{"compound": "SnSb2Te4", "space_group": "R-3m", "method": "r²SCAN+rVV10", "unit-cell volume (hexagonal axes, 21 atoms) [Å³]": 686.3}
{"compound": "TiTaC2", "space_group": "P4/mmm", "method": "MACE-MPA-0 (machine-learned potential)", "unit-cell volume (4 atoms) [Å³]": 42.69, "volume per atom [Å³]": 10.67}